Calculations on Al2MoO6 (space group P42/mnm) with r2SCAN+U yield a magnetization M of 0.00 μ_B/atom.
Calculations on ScLa₃O₆ (space group R3̄) with DFT-r2SCAN yield a magnetization M of 0.00 μ_B/atom.
With r2SCAN+U, we obtain for SrV2O5 (space group Pmmn) a magnetization M of 0.00 μ_B/atom.
Calculations on GdCd4O(BO3)3 (space group Cm) with DFT (LDA) (remark: in its own antiferromagnetic order) yield a magnetization M of 0.00 μ_B/atom.
Calculations on Al₂Mn₆ScGe₄ (space group P6̄m2) (ferromagnetic order) with WC yield a magnetization M of 0.74 μ_B/atom.
Calculations on LaLiC (space group P4/mmm) with r2SCAN+rVV10 yield a magnetization M of 0.22 μ_B/atom.
Calculations on InMg₅KO₇ (space group P2/m) with r2SCAN+rVV10 yield a magnetization M of 0.00 μ_B/atom.
Calculations on BaZnSnSe4 (space group Fdd2) with DFT-r2SCAN yield a magnetization M of 0.00 μ_B/atom.
Calculations on C16H24Mn2N2O10 (space group P-1) with r2SCAN+rVV10 yield a magnetization M of 0.00 μ_B/atom.
With DFT-r2SCAN, we obtain for Pt₇Sc₄Si₂ (space group Pbam) a magnetization M of 0.00 μ_B/atom.
With r2SCAN+rVV10, we obtain for alpha-Bi₄Rh a magnetization M of 0.00 μ_B/atom.
With DFT-PBEsol, we obtain for CoCuBe (space group P4/mmm) (remark: the magnetic order is undecided) a magnetization M of 0.12 μ_B/atom.
With DFT-r2SCAN, we obtain for K₂SeS₄ (space group C2/c) a magnetization M of 0.00 μ_B/atom.
With DFT-r2SCAN, we obtain for Ce₃Si₂S₈Br (space group C2/c) a magnetization M of 0.07 μ_B/atom.
With HSE06+D3, we obtain for zinc blende InP a magnetization M of 0.00 μ_B/atom.
Calculations on IrKAsO₆ (space group P312) with DFT-r2SCAN yield a magnetization M of 0.00 μ_B/atom.
Calculations on AlMgNOF₆ (space group Imma) with HSE06+D3 yield a magnetization M of 0.00 μ_B/atom.
With DFT-r2SCAN, we obtain for K3CaPu2O9 (space group P-3m1) a magnetization M of 0.07 μ_B/atom.
Calculations on MnZrGe (space group P4/nmm) with DFT-r2SCAN yield a magnetization M of 1.18 μ_B/atom.
With vdW-DF-cx, we obtain for LaCa₂Na₅N₂ (space group Cm) a magnetization M of 0.00 μ_B/atom.
With DFT-r2SCAN, we obtain for In₂Ni₉Sc (space group R3̄m) a magnetization M of 0.26 μ_B/atom.
Calculations on C₁₅H₁₉CuN₃O₂ (space group P1̄) with r2SCAN+rVV10 yield a magnetization M of 0.00 μ_B/atom.
With r2SCAN+U, we obtain for Fe₄Y₂Ba₆O₁₅ (space group P2/c) a magnetization M of 0.00 μ_B/atom.
Calculations on Rh4IrPt7 (space group P-3m1) with DFT-r2SCAN yield a magnetization M of 0.00 μ_B/atom.
Calculations on KAgCrBr6 (space group P312) with r2SCAN+U+rVV10 yield a magnetization M of 0.22 μ_B/atom.
Calculations on HfZrV2S4Se4 (space group C2/m) with rev-vdW-DF2 yield a magnetization M of 0.18 μ_B/atom.
With r2SCAN+U, we obtain for Cr₂Sr₂RbF₁₁ (space group I4/mmm) a magnetization M of 0.00 μ_B/atom.
Calculations on FeZrSi (space group Pnma) with DFT-r2SCAN yield a magnetization M of 0.67 μ_B/atom.
Calculations on CuCeS₂ (space group P2₁/c) with DFT-r2SCAN yield a magnetization M of 0.25 μ_B/atom.
With DFT-r2SCAN, we obtain for ScNiRh4In2 (space group P4/mmm) a magnetization M of 0.00 μ_B/atom.
Calculations on the (110) NiPt₂Co surface (space group P4/mmm) (d_slab = 3.8 Å) with rVV10+SOC yield a magnetization M of 0.86 μ_B/atom.
With DFT-r2SCAN, we obtain for GaMgON (space group Pca2₁) a magnetization M of 0.00 μ_B/atom.